Calculated properties

Task: estimate the DFT (r2SCAN) result for AgCuIn2S2Te2 [C2].
Answer: mean distance from S to its 4 nearest neighbours 2.492 Å